| Formula | Symmetry | Functional | Result |
|---|---|---|---|
| Ag2PtSc | I4/mmm, #139 | r2SCAN | conventional cell volume 136.7 Å³; number of atoms in the cell 8; volume per atom 17.09 Å³ |
| NaSrZn2H2 | R3m | r2SCAN | unit cell volume (hexagonal axes) 333.0 Å³; number of atoms in the cell 18 |